Task: estimate the r²SCAN with HSE06 band edges result for Sn on In's site in Cu2HgIn2S5 in Cm (site 2a at 0.59 0 0.61).
Answer: transition level above valence band (+1/0) 0.74 eV and transition level below conduction band (+1/0) 0.01 eV

Q: What does r²SCAN with HSE06 band edges give for Ge vacancy in post-perovskite MgGeO3 in Cmcm (remark: further charges may be stable)?
A: The unpaired electrons (charge 0) is 0.00, the unpaired electrons (charge -3) is 1 and the unpaired electrons (charge -4) is 0.00.

Q: What does r²SCAN+rVV10 give for BaYSe₂ in #166?
A: The reflectance (450 nm) is 10 %, the reflectance (550 nm) is 4 %, the reflectance (633 nm) is 7 % and the reflectance (650 nm) is 13 %.

Task: estimate the r²SCAN+rVV10 result for Rb₂HgS₂ in #57.
Answer: volume 33 Å³/atom

Task: estimate the r²SCAN with HSE06 band edges result for a fluorine-on-oxygen substitution (FO) in delafossite copper indium oxide (optimal growth conditions for forming the defect).
Answer: formation energy with Fermi level at valence band top (charge +1) 0.32 eV, formation energy with Fermi level at valence band top (charge 0) 1.91 eV and formation energy with Fermi level at valence band top (charge -1) 4.21 eV

Q: What does r2SCAN give for LaPt₂Ga₂ in #139?
A: The interband ε2 (3 eV) is 8.8 and the interband ε2 (5 eV) is 9.9.

Task: estimate the r2SCAN result for MgHg₂Be₃S₆ in #8.
Answer: density 4.702 g/cm³, mean distance to the nearest neighbour 2.204 Å, lattice constant a 19.74 Å, lattice constant b 3.690 Å, lattice constant c 6.253 Å and β of the conventional cell 90.19 °

Task: estimate the r2SCAN result for Sc₃Cu in #71.
Answer: plasma frequency 3.27 eV, rms Fermi velocity 3.13 ×10⁵ m/s, resistivity times mean free path 15.3 ×10⁻¹⁶ Ω m², lowest plasma frequency 2.91 eV, highest plasma frequency 3.80 eV and resistivity times mean free path along best axis 12.5 ×10⁻¹⁶ Ω m²

Task: estimate the HSE06 result for a neutral sulfur antisite on the tin site (SSn) in Pb₃SnS₄ in #2 (32-atom simulation cell).
Answer: calculated widest gap near the Fermi level 1.103 eV and calculated gap between filled and empty levels 1.103 eV

Q: What does r²SCAN + SOC give for LaGa₃(BO₃)₄ in #155?
A: The valence spin splitting is 0.00 meV and the conduction spin splitting is 20 meV.

Q: What does r2SCAN give for the 99Ru Mössbauer spectrum of SrCaYRuO₆ in #7?
A: The isomer shift against Ru metal (Ru) is 0.07 mm/s, the quadrupole coupling (Ru) is -0.06 mm/s, the field gradient Vzz (Ru) is -0.82 ×10²¹ V/m² and the field gradient's asymmetry (Ru) is 0.95.

Q: What does r2SCAN give for La₂Ir₂Ga₃ in #12?
A: The electrons per atom (filled shells, La 5d) is 2.1, the band centre from the Fermi level (filled shells, La 5d) is -2.66 eV, the electrons per atom (filled shells, La 4f) is 0.2, the band centre from the Fermi level (filled shells, La 4f) is -1.85 eV, the electrons per atom (filled shells, Ir 5d) is 8.0 and the band centre from the Fermi level (filled shells, Ir 5d) is -2.79 eV.

Task: estimate the r2SCAN result for CeMgAg in P-62m (remark: metallic, and in good metals electrons carry most of the heat).
Answer: bulk over shear modulus 2.91, longitudinal sound speed 3.50 km/s, transverse sound speed 1.70 km/s, mean sound speed 1.91 km/s, Debye temperature 193 K and minimum lattice thermal conductivity 0.44 W/(m K)

Task: estimate the r²SCAN+rVV10 result for KYZnSe₃ in #63.
Answer: nearest neighbours (Zn–Se) 2.42 Å, nearest neighbours (Y–Se) 2.86 Å and nearest neighbours (K–Se) 3.31 Å

Q: What does optB88-vdW give for CaGe₂AsP in #10 (remark: doubtful: it includes the strain energy of another functional's geometry)?
A: The energy of mixing from CaGe2P2 and CaGe2As2 in the R-3m structure is 4.685 meV/atom.

Task: estimate the r²SCAN with HSE06 band edges result for a chlorine-on-oxygen substitution (ClO) in Ba₅Pt₂O₉ in #150 (Wyckoff position 6g (0.18, 0.49, 0.03)).
Answer: transition level above valence band (+1/0) 1.61 eV, transition level below conduction band (+1/0) 2.06 eV, transition level above valence band (0/-1) 1.90 eV and transition level below conduction band (0/-1) 1.78 eV

Task: estimate the r2SCAN result for CaNiZn₂ in #63.
Answer: nearest neighbours (Ni–Zn) 2.45 Å and nearest neighbours (Ca–Ni) 2.84 Å

Task: estimate the r²SCAN+rVV10 result for Ca₃SnSe₄ in #123.
Answer: electron density of states mass 0.45 m_e, effective density of conduction states at 300 K 7.6e+18 per cm³, distance to the next conduction band 0.76 eV, hole mass 0.10 m_e, hole density of states mass 0.58 m_e and effective density of valence states at 300 K 1.1e+19 per cm³

Q: What does r2SCAN give for CoSn-type iron monostannide?
A: The largest atomic moment is 2.60 μB, the magnetisation is 0.76 T, the size of the spin polarisation at Fermi level is 7 % and the lead of parallel spins over the best other order is 12 meV per magnetic atom.
As measured, FeSn (P6/mmm) has an ordered moment of 1.5 μB (hexagonal, for Fe, neutron diffraction).

Q: What does r2SCAN give for CaGeF in #166?
A: The gap slope with pressure is -1.7 meV/GPa, the calculated gap slope with log volume is 0.11 eV, the calculated least direct gap slope with log volume is -5.15 eV and the hydrostatic bulk modulus is 66.8 GPa.

Q: What does r²SCAN+rVV10 and r²SCAN give for NSe₂ in #1 (remark: signs depend on the cell's orientation)?
A: The piezoelectric stress coefficient (e11) is -0.01 C/m², the piezoelectric stress coefficient (e12) is 0.00 C/m², the piezoelectric stress coefficient (e13) is 0.00 C/m², the piezoelectric stress coefficient (e14) is -0.01 C/m², the piezoelectric stress coefficient (e15) is 0.00 C/m² and the piezoelectric stress coefficient (e16) is 0.06 C/m².

Task: estimate the r2SCAN result for AcScPuO₆ in #163.
Answer: sizes of spin moments (with spin-orbit coupling, Pu) 1.82 μB and net spin moment (with spin-orbit coupling) 1.79 μB per formula unit

Task: estimate the r²SCAN+rVV10 result for BaC₂O₄·2H₂O in #14.
Answer: mean electron mass 4.90 m_e

Q: What does r²SCAN+U give for Sr₂MgFeO₆ in #225?
A: The states at the Fermi level per eV per atom of its element (Sr 4d) is 0.031, the states at the Fermi level per eV per atom of its element (Fe 3d) is 0.013 and the states at the Fermi level per eV per atom of its element (O 2p) is 0.42.